DFT results

YO (space group No. 225); r2SCAN; calculated density: 6.32 g/cm3; E_coh: 6.47 eV/atom; electronic density of states at the Fermi level N(EF): 0.391 per eV per atom
Au6AlBi (space group No. 123); r2SCAN (remark: elastically unstable); calculated density: 14.6 g/cm3
MgCu2-type PuFe2; r2SCAN; calculated density: 12.19 g/cm3; formation energy with respect to competing phases: -1 meV atom⁻¹; E_coh: 4.20 eV/atom; electronic density of states at the Fermi level N(EF): 1.07 per eV per atom; vs observed: density = 12.53 g/cm³ (Cu2Mg type, X-ray)
CsCl-type CoSi (space group Pm-3m), -0.5% uniaxial strain along [001]; PBEsol; calculated density: 6.918 g/cm3; ⟨dNN⟩: 2.385 angstrom; shortest Si–neighbor distance in the first coordination shell: 2.385 angstrom; longest Si bond length in the first coordination shell: 2.385 angstrom; average Poisson strain: 0.277 %; vs observed: unstrained CoSi (cubic, P213): density = 6.65 g/cm³
CuNi3O6 (space group No. 65); r2SCANh; calculated density: 6.20 g/cm3; formation energy with respect to competing phases: 137 meV atom⁻¹
Co9B (space group No. 63); r2SCAN; calculated density: 8.67 g/cm3; E_coh: 4.90 eV/atom; electronic density of states at the Fermi level N(EF): 0.79 per eV per atom
Pt3Te8 (space group R-3); r2SCAN; calculated density: 9.25 g/cm3; formation energy with respect to competing phases: 97 meV atom⁻¹; E_coh: 3.45 eV/atom; electronic density of states at the Fermi level N(EF): 0.29 per eV per atom
Zn6S3Se2Te (space group P3m1); r2SCAN; calculated density: 4.855 g/cm3; ⟨dNN⟩: 2.389 angstrom; lattice parameter along the a axis: 3.959 angstrom; c-axis lattice parameter: 19.50 angstrom; average nearest-neighbor distance at the 4-coordinate Zn site: 2.432 angstrom
Ag2BiF6 (space group No. 31); r2SCAN; calculated density: 6.55 g/cm3
La3RhS6 (space group Pmc21), no spin; r2SCAN+rVV10; calculated density: 5.35 g/cm3; E_coh: 5.74 eV/atom
Zn2AuInTe4 (space group No. 121); r2SCAN+rVV10; calculated density: 6.51 g/cm3; formation energy with respect to competing phases: 36 meV atom⁻¹; E_coh: 2.84 eV/atom
CaBiO3 (space group No. 14); r2SCAN; calculated density: 6.87 g/cm3; formation energy with respect to competing phases: 20 meV atom⁻¹; E_coh: 4.57 eV/atom